Calculated properties

AgP3Ru2 (Pm) / r²SCAN+rVV10 / conventional cell volume (72 atoms) 1061 Å³
CuNi (P-6m2) / SCAN / unit cell volume (2 atoms) 21.39 Å³
AsIn4NP2 (Pmm2) / TM / unit-cell volume 185.1 Å³ / number of formula units Z 1
TiSiO4 (Pmma) / PET-OMat-S (machine-learned potential) / unit-cell volume (12 atoms) 249.7 Å³
Co3Ni3Pd2 (Pmmm) / EAM (force field) / cell volume 97.14 Å³ / number of formula units Z 1 / volume per atom 12.14 Å³
HgLiTe (Pnma) / PET-OMAD-S (machine-learned potential) / unit cell volume (12 atoms) 278.3 Å³
LiAgTe (P-6m2) / vdW-DF3-opt2 / cell volume (Z = 1) 77.38 Å³
As2Mg2Rh5Zn (P4/mbm) / DFT-r2SCAN / unit cell volume (Z = 2) 304.0 Å³